Computed values

| formula | space group | functional | magnetic moment [μB per atom] |
|---|---|---|---|
| CdK4Np3O12 | Im-3m, no. 229 | r2SCAN+U | 0.00 |
| C2CrSc | P63/mmc, no. 194 | r²SCAN | 0.00 |